orthorhombic Cd3Te2Se (Cmc21) | PET-MAD-S 1.6 (machine-learned potential) | unit cell volume (Z = 4): 792.5 Å³ | volume per atom: 33.02 Å³
cubic RuTa3 (Pm-3n) | vdW-DF-cx | volume of the conventional unit cell (8 atoms): 134.2 Å³ | volume per atom: 16.78 Å³
trigonal Mo2TeSe3 (P3m1) | r²SCAN+rVV10 | unit cell volume (6 atoms): 130.8 Å³
WCo2Ni (I-4m2) | EAM (force field) | unit cell volume: 96.76 Å³ | number of atoms in the cell: 8